DFT results

Calculations on Sb replacing Sn (Sb(Sn)) in Cd₂P₄SiSn [I4̄] with r²SCAN with HSE06 band edges yield a zero-phonon line for hole capture in charge state 0 of 1.42 eV, a structural relaxation energy after a defect of charge 0 captures a hole of 0.23 eV, a mean energy of the phonons coupled to hole capture by a centre of charge 0 of 35 meV, a lower bound on the Huang–Rhys factor S for hole capture in charge state 0 of 6.5, a ΔEb (classical, nonradiative hole capture, q = 0) of 1.54 eV and a vertical emission energy for radiative hole capture by the 0 state of 1.19 eV.
With r²SCAN+U+rVV10, we obtain for KAgMn2Br6 [C2/c] a NN Mn–Br separation of 2.49 angstrom, a NN Ag–Br separation of 2.60 angstrom and a NN K–Br separation of 3.16 angstrom.